r²SCAN gives cubic Hg3NaFr4F12 (space group Im-3m, #229) a magnetisation of 0.030 T and a spin polarisation at Fermi level of -96 %.
r²SCAN gives LiTlGeF6 (space group P312) a lowest optical phonon at the zone centre (negative if imaginary) of 49.92 cm⁻¹.
MACE-MPA-0 (machine-learned potential) predicts that epsilon-In2S3 ((11-20) biaxial strain, ε = -3%) has an energy relative to the unstrained cell of 13.83 meV/atom and a mean in-plane stress, positive in tension of -3.367 GPa.
PBEsol predicts that tetragonal SnTi3N (space group P4/mmm, #123) has a volume of 14 Å³ per atom.
r²SCAN gives rhombohedral Hg3CdS4 (space group R3m, #160) a formation energy of -0.3 eV per atom.